Compound; Symmetry; Method; Result
AlMo₄Sn; #97; MACE-MPA-0 (machine-learned potential); unit cell volume (Z = 2) 197.3 Å³
AgI₆Na₅; #12; r2SCAN+rVV10; "volume of the conventional unit cell (Z = 2) 763.4 Å³; volume per atom 31.81 Å³"
Bi₃SbTe₆; #160; GFN1-xTB (tight binding); unit cell volume (hexagonal axes, 30 atoms) 905.5 Å³
wurtzite cadmium oxide; #186; r²SCAN; "conventional cell volume 64.96 Å³; number of atoms in the cell 4"
sodium magnesium hydride; #194; r2SCAN+rVV10; "unit cell volume 124.1 Å³; number of atoms in the cell 10"
CdHgSe₂Te₄Zn₄; #3; PET-OMat-S (machine-learned potential); "cell volume V (12 atoms) 319.6 Å³; volume per atom 26.64 Å³"
AsBa₂O₄S₂Sc; #139; PBEsol; "cell volume V 323.6 Å³; number of atoms in the cell 20"
Al₁₃Ga₂Sc₅; #83; r²SCAN; "conventional cell volume 339.4 Å³; number of formula units Z 1"
AsGaInSb; #123; HSE06; "cell volume 93.97 Å³; number of formula units Z 1"
anti-K2NiF4-type Bi₂Ca₄O; -; r2SCAN+rVV10; "unit cell volume 365.2 Å³; number of atoms in the cell 14"
Pb₃Y₅; #193; r2SCAN+D4; unit cell volume (Z = 2) 466.9 Å³
MnPtSn; P42/mmc; PBEsol; "unit-cell volume 118.2 Å³; number of formula units Z 2; volume per atom 19.69 Å³"
BiGe₂Nb₂Sb; #99; PET-MAD-S 1.6 (machine-learned potential); "unit cell volume (Z = 1) 118.7 Å³; volume per atom 19.78 Å³"
Al₂As₃B₂Sb; #8; HISS; cell volume V (Z = 2) 305.2 Å³
Ca2Ga2I; P63/mmc; r²SCAN; volume of the conventional unit cell (10 atoms) 272.1 Å³
Cu6Au2Zn3; P-1; r²SCAN; "unit cell volume 149.3 Å³; number of atoms in the cell 11"
rock salt sodium chloride; -; PBEsol; "unit-cell volume 174.6 Å³; number of atoms in the cell 8"
CdInAsS; R3m; r²SCAN; "cell volume V (hexagonal axes) 324.4 Å³; number of formula units Z 3"
FeSO4; Pnma; vdW-DF-cx; "cell volume 281.3 Å³; number of atoms in the cell 24; volume per atom 11.72 Å³"
InO₄Rh; #14; r²SCAN; "unit-cell volume 139.8 Å³; number of formula units Z 2"
beryllium; #194; PBEsol; "unit-cell volume (2 atoms) 15.73 Å³; volume per atom 7.863 Å³"
NiAs-type magnesium telluride; -; r²SCAN; unit cell volume (4 atoms) 105.3 Å³
Mg₂O₇Ta₂; #12; HSE06; "unit-cell volume (22 atoms) 298.7 Å³; volume per atom 13.58 Å³"
CoPt; #221; PBEsol; conventional cell volume (2 atoms) 26.13 Å³
HfTe; #62; PET-OMat-S (machine-learned potential); "volume of the conventional unit cell 192.3 Å³; number of atoms in the cell 8"
PtSiY; #187; r²SCAN; cell volume V (Z = 1) 59.82 Å³
YInAlN3; Cm; PBE; unit cell volume (Z = 4) 351.5 Å³
cubic lanthanum ferrite; -; SevenNet-l3i5 (machine-learned potential); volume of the conventional unit cell (5 atoms) 61.89 Å³
YIrP; P-6m2; r²SCAN; "conventional cell volume 56.58 Å³; number of formula units Z 1"
GeSi₃Ti₂; #129; PET-OMAD-S (machine-learned potential); "cell volume 172.4 Å³; number of formula units Z 2"
GeSc₄SeTe₂; #10; r²SCAN; "cell volume 184.7 Å³; number of formula units Z 1; volume per atom 23.09 Å³"
LiMnFeF6; P321; r2SCAN+U; "unit cell volume 310.5 Å³; number of formula units Z 3; volume per atom 11.50 Å³"